Calculated properties

Compound  Space group  Method  Maximum phonon energy [meV]
La2O  P4/mmm  r2SCAN  39
Al8C3N4  R-3m  r2SCAN  110
YZn3Si  No. 107  r2SCAN  46
C11b Hf2Cu  -  PBEsol with spin–orbit coupling  21